Calculations on YSc2SnB (P4/mmm) with DFT (r2SCAN) yield a ρλ product along the least favorable axis of 87.8 ×10⁻¹⁶ Ω m².

Calculations on Sc<sub>3</sub>GeC (Pm-3m) with DFT (r2SCAN) yield a Sc 3d contribution to N(E<sub>F</sub>) in states per eV per Sc atom of 0.72, a Ge 4s contribution to N(E<sub>F</sub>) in states per eV per Ge atom of 0.001, a Ge 4p contribution to N(E<sub>F</sub>) in states per eV per Ge atom of 0.009 and a C 2p contribution to N(E<sub>F</sub>) in states per eV per C atom of 0.032.

With r2SCAN+rVV10, we obtain for the (11-23) surface of NdAg3Te3 (R-3) (remark: 4f levels left out) a surface ionization potential of 5.03 eV.

With GLLB-SC, we obtain for α-cristobalite SiO<sub>2</sub> (P4<sub>1</sub>2<sub>1</sub>2) an orientationally averaged effective hole mass (harmonic average) of 2.307 mₑ.